Calculated properties

1. KLiIrBr6 [P-31c]: r²SCAN+rVV10 density of electronic states at ε<sub>F</sub> 0.37 per eV per atom
2. CuF<sub>8</sub>Li<sub>2</sub>Pb [#65]: r²SCAN+U principal EFG component V<sub>zz</sub> at the Cu site 22.7 ×10²¹ V/m², asymmetry parameter of the electric field gradient at Cu 0.20, Cu NQCC (absolute value) 121 MHz, highest NQR transition frequency for Cu 60.7 MHz
3. Cd<sub>2</sub>O<sub>7</sub>PV [#8]: r2SCAN meta-GGA principal EFG component V<sub>zz</sub> at the P site 4.16 ×10²¹ V/m², asymmetry parameter of the electric field gradient at P 0.15
4. Ag<sub>2</sub>Br<sub>5</sub>Na<sub>3</sub> [#139]: r²SCAN+rVV10 shifted to the HSE06 gap direct absorption edge (α = 1 μm⁻¹) 4.32 eV, calculated absorption onset relative to the band gap 1.59 eV, direct absorption edge (α = 10 μm⁻¹) 4.46 eV, linear absorption coefficient (direct transitions, 589 nm) 0.00 per μm, ideal solar conversion efficiency of a 0.5 micron thick PV cell without phonon-assisted absorption 0.0 %
5. CaS<sub>8</sub>Ti<sub>4</sub> [#12]: r2SCAN meta-GGA mean net atomic charge of Ca from Bader analysis 1.56 e, mean net atomic charge of Ti from Bader analysis 1.81 e, mean net atomic charge of S from Bader analysis -1.10 e
6. Ba3Cu [P4/mmm]: r2SCAN meta-GGA Ba 5d contribution to N(E<sub>F</sub>) in states per eV per Ba atom 0.76, Cu 3d contribution to N(E<sub>F</sub>) in states per eV per Cu atom 0.050
7. CoH<sub>6</sub>KMg [#149]: r2SCAN meta-GGA principal EFG component V<sub>zz</sub> at the K site -2.50 ×10²¹ V/m², asymmetry parameter of the electric field gradient at K 0.00, K NQCC (absolute value) 3.64 MHz, highest NQR transition frequency for K 1.82 MHz, principal EFG component V<sub>zz</sub> at the Mg site 3.03 ×10²¹ V/m², asymmetry parameter of the electric field gradient at Mg 0.00
8. AsGa<sub>2</sub>In<sub>2</sub>Sb<sub>3</sub> [#156], +1.5% biaxial strain in the (0001) plane: r2SCAN meta-GGA density of states within about 0.2 eV of the Fermi energy 0.062 states/eV per atom, total energy per atom referenced to zero strain 4.417 meV/atom, direction-averaged in-plane stress σ<sub>ip</sub> (positive for tension) 1.504 GPa
9. ilmenite-type lithium tantalate: r²SCAN+U shear modulus μ 40 GPa, Young modulus 105 GPa [expt.: LiTaO3 (R3c): Young's modulus 200 GPa (approximate value); LiTaO3 (trigonal, R3c): shear modulus 92.02 GPa (298 K, Hill average of single-crystal elastic constants)]
10. tetragonal Ca<sub>4</sub>As<sub>2</sub>O(001) grown on cubic strontium selenide (100): r²SCAN+rVV10 work of separation W<sub>sep</sub> 1.20 J/m^2, minimum interfacial distance 2.86 Å, interface dipole Δ -0.07 eV
11. BiSbS3 [Pnma]: GW (G0W0@r²SCAN) calculated band gap E<sub>g</sub> 1.93 eV
12. P63mc MoN(10-10) on Pm-3m LuMg(100): r²SCAN+rVV10 work of separation W<sub>sep</sub> 3.54 J/m^2, minimum interfacial distance 2.19 Å, Φ(MoN) − Φ(LuMg) 1.00 eV
13. VRh2Ir [Amm2]: r2SCAN meta-GGA unscreened Drude ħω_p 4.89 eV, smallest principal value of unscreened ħω_p 4.71 eV, lowest plasmon energy 10.53 eV, solar absorptance of an opaque sample 32 %, daylight transmittance of a 10 nm film 5 %, hyperbolic bandwidth 0.00 eV
14. (10-2)-oriented Magnéli phase O<sub>9</sub>V<sub>5</sub> surface [#2], 2 O termination above O, 2 O and O: r2SCAN meta-GGA E<sub>vac</sub> − E<sub>F</sub> 4.56 eV
15. Ba3Rh2O9 [R-3c]: r2SCAN meta-GGA highest lattice vibrational frequency 728 cm^-1, phonon band centre 309 cm^-1, Debye temperature θ<sub>D</sub> from the average phonon frequency 593 K, widest phononic band gap 97 cm^-1, E<sub>ZPE</sub> 57.5 meV/atom, constant-volume specific heat capacity at 298 K 0.369 J/(g K)
16. PtNi3O6 [R3]: DFT (PBEsol) formation energy -0.73 eV atom⁻¹
17. Zr4RuCu [Cmmm]: PET-OMAD-S (machine-learned potential) lowest optical-branch frequency at the BZ center (negative for an imaginary mode) 89.99 cm^-1
18. CuO<sub>2</sub>Pd [#67]: r²SCAN+U calculated minimum direct energy gap 1.13 eV
19. (100)-oriented OSb<sub>2</sub>Te<sub>2</sub> surface [#129]: r²SCAN+rVV10 surface ionisation energy 4.83 eV
20. Co<sub>2</sub>In<sub>5</sub>Zn [#84]: r2SCAN meta-GGA volume 19.6 A^3/atom
21. Sc3In3Sb2Se4 [P-1]: PET-OMat-S (machine-learned potential) G<sub>VRH</sub> 19.61 GPa, polycrystalline Young's modulus (Hill) 50.67 GPa, Poisson's ratio (Voigt–Reuss–Hill average) 0.292, longitudinal wave velocity of the polycrystalline aggregate 3.522 km/s, isotropic aggregate V<sub>S</sub> 1.909 km/s, elastic Debye temperature θ<sub>D</sub> 212.2 K
22. BaLaCuTeS2 [Cmcm]: r²SCAN with spin–orbit coupling (remark: The undoped crystal's own electrons and holes change the coefficient by 10 μV/K or more up to 10¹⁸ per cm³ at 900 K, and the second set's often at heavier doping and lower temperature too. Those values hang on the gap, and on giving electrons and holes the same relaxation time. r2SCAN usually makes a gap too narrow. HSE06 gives these bands a gap of 1.60 eV) thermoelectric power of the undoped crystal at 600 K -89 μV/K, thermoelectric power of the undoped crystal at 900 K -126 μV/K
23. Ti2InN [P63/mmc], (10-13) surface: r2SCAN meta-GGA E<sub>surf</sub> 1.73 J/m^2
24. Cl<sub>6</sub>F<sub>7</sub>MoO<sub>3</sub>Te<sub>2</sub>V [#6]: r²SCAN+rVV10 magnetic moment 0.00 Bohr magnetons per atom
25. LaNbNi<sub>2</sub>Sn<sub>2</sub> [#31]: r2SCAN meta-GGA number of electrons in occupied 3d states per Ni atom 8.8, VBM-referenced center of mass of the occupied Ni 3d partial DOS -2.10 eV, number of electrons in occupied 5s states per Sn atom 1.4, VBM-referenced center of mass of the occupied Sn 5s partial DOS -7.60 eV, number of electrons in occupied 5p states per Sn atom 3.0, VBM-referenced center of mass of the occupied Sn 5p partial DOS -2.47 eV
26. LaMnNi3Al [P-6m2]: r2SCAN meta-GGA normalized volume derivative of the magnetic moment, (V/M)(dM/dV) 0.95, hydrostatic bulk modulus 108 GPa
27. FeTe<sub>2</sub> (iron ditelluride) [#205], (100)-oriented surface, half a plane of Fe termination above Te: r2SCAN meta-GGA tensile surface stress τ averaged over in-plane directions 0.4 N/m
28. Cr3FeRh4 [I4/mmm]: r2SCAN meta-GGA bulk modulus 192 GPa
29. Ba2MgAg3Zn4 [C222], Al substituting for Zn (site 1 of 3), 1 in 12: DFT (PBEsol) substitution energy -0.15 eV
30. c-BN(001) covered by ScZn: r2SCAN meta-GGA specific interfacial energy 1.89 J/m^2
31. AlCrGa<sub>2</sub>S<sub>6</sub> [#15]: r2SCAN meta-GGA elastic constant C<sub>46</sub> 11.4 GPa
32. MoGaO4 [I41md]: HSE03 magnetic moment 0.17 Bohr magnetons per atom